AlGaN2 [Pna21, orthorhombic] was studied in DFT-PBEsol, where its unit-cell volume equals 174.6 Å³, its number of formula units Z equals 4 and its volume per atom equals 10.91 Å³.
Within LAK, W2AlTa [Fm-3m, cubic] is found to have a cell volume V (16 atoms) of 265.6 Å³.
La3BaSe4 [P63/mmc, hexagonal] was studied in r²SCAN+rVV10, where its unit cell volume equals 475.2 Å³ and its number of formula units Z equals 2.
V2Ir3Pt3 [Pm] was studied in DFT (r2SCAN), where its cell volume (Z = 1) equals 113.5 Å³ and its volume per atom equals 14.19 Å³.
SnO [Pmn21, orthorhombic] was studied in r²SCAN+rVV10, where its volume of the unit cell (Z = 2) equals 76.03 Å³.
Ta4WRu [P4/mmm] was studied in r²SCAN+SOC, where its cell volume V equals 100.8 Å³ and its number of atoms in the cell equals 6.
Within DFT (r2SCAN), ThLiSbO [P4/nmm, tetragonal] is found to have a volume of the conventional unit cell of 161.2 Å³, a number of atoms in the cell of 8 and a volume per atom of 20.15 Å³.
Within DFT (LDA), Mg4IrPdIn2 [P-6m2] is found to have a unit-cell volume of 150.0 Å³ and a number of atoms in the cell of 8.
Sc4P3S [Cmmm, orthorhombic] was studied in PET-OMAD-S (machine-learned potential), where its unit cell volume equals 285.4 Å³, its number of formula units Z equals 2 and its volume per atom equals 17.84 Å³.
Within DFT-PBE, ZrMg2GeO6 [R3, rhombohedral] is found to have a unit cell volume (hexagonal axes) of 327.7 Å³ and a number of atoms in the cell of 30.
Within DFT-PBEsol, MoPd2 [R-3m] is found to have a unit-cell volume (hexagonal axes, Z = 3) of 132.6 Å³ and a volume per atom of 14.73 Å³.
Within r²SCAN+rVV10, Tl2PbSe2O8 [R-3m, rhombohedral] is found to have a cell volume (hexagonal axes, 39 atoms) of 623.7 Å³.
Within DFT (r2SCAN), CuLaBaS3 [P21/m, monoclinic] is found to have a conventional cell volume of 317.6 Å³ and a number of formula units Z of 2.
Within DFT (r2SCAN), Ga2GeO5 [P-1] is found to have a unit cell volume of 337.6 Å³, a number of formula units Z of 4 and a volume per atom of 10.55 Å³.
Within hybrid DFT (HSE06), rock-salt PbSe [Fm-3m, cubic] is found to have a unit-cell volume (8 atoms) of 235.0 Å³.
CoRh [R-3m, rhombohedral] was studied in PW91, where its conventional cell volume (hexagonal axes, 6 atoms) equals 76.63 Å³.